Calculated properties

formula	symmetry	method	imaginary dielectric function ε2 (interband only) at 0.5 eV	imaginary dielectric function ε2 (interband only) at 0.75 eV	imaginary dielectric function ε2 (interband only) at 1 eV	imaginary dielectric function ε2 (interband only) at 1.25 eV	imaginary dielectric function ε2 (interband only) at 1.5 eV	imaginary dielectric function ε2 (interband only) at 2 eV
CaYGa	Pnma	r²SCAN	10	19	26	35	31	19